Simulation summary

formula, symmetry, functional, highest linear electro-optical (Pockels) coefficient [pm/V], maximum electro-optic figure of merit n³r [pm/V], largest n³r divided by the dielectric constant along the field [pm/V]
Ca10V6O25, P-6, r²SCAN, 2.25, 14.0, 1.22
Y3MgAlS7, P6_3, r²SCAN, 1.80, 26.7, 1.83